DFT results

When Sn2YZn2 [Cmcm] is calculated with DFT-r2SCAN, the permittivity at 633 nm (ε1) is -4.4 and the permittivity at 633 nm (ε2) is 29.
When AgPd6Rh [P4/mmm] is calculated with DFT-r2SCAN, the permittivity at 633 nm (ε1) is -17 and the permittivity at 633 nm (ε2) is 22.
When AlFeV2 [I4/mmm] is calculated with DFT-r2SCAN, the permittivity at 633 nm (ε1) is 3.4 and the permittivity at 633 nm (ε2) is 22.
We ran DFT-r2SCAN on lanthanum disilicide [P6/mmm] and found that its permittivity at 633 nm (ε1) is -11 and its permittivity at 633 nm (ε2) is 15.
When Sc6RhTe2 [P-62m] is calculated with DFT-r2SCAN, the permittivity at 633 nm (ε1) is -2.4 and the permittivity at 633 nm (ε2) is 14.
We ran DFT-r2SCAN on N2NiSc2 [I4/mmm] and found that its permittivity at 633 nm (ε1) is 2.4 and its permittivity at 633 nm (ε2) is 6.1.